Compound	Method	V/N [Å3/atom]
chalcopyrite MgSnAs2	r²SCAN+rVV10	27